formula & space group & theory & result \\
\hline
KAg$_3$Al$_2$ & #63 & DFT-r2SCAN & shear modulus 25 GPa; Young's modulus 64 GPa \\
Sr$_3$Pd$_2$Al$_4$ & #12 & DFT-r2SCAN & shear modulus 21.9 GPa; Young's modulus 57.1 GPa; Poisson ratio 0.30; density 4.22 g/cm³; hydrostatic bulk modulus 48.0 GPa; universal anisotropy index 0.22 \\
YMo$_2$Al$_4$ & #139 & DFT-r2SCAN & shear modulus 93.0 GPa; Young's modulus 229 GPa; Poisson ratio 0.23; density 5.36 g/cm³; hydrostatic bulk modulus 141 GPa; universal anisotropy index 0.24 \\
YRhO$_3$ & #62 & DFT-r2SCAN & shear modulus 78 GPa; Young's modulus 207 GPa \\